SevenNet-0+D3(BJ) (machine-learned potential) run on AlLuLa2O6 (space group R-3) finished: unit-cell volume (hexagonal axes, Z = 3) = 379.9 Å³
DFT-HSE06 run on TiFr2F6 (space group P6_3mc) finished: unit-cell volume (18 atoms) = 389.7 Å³, volume per atom = 21.65 Å³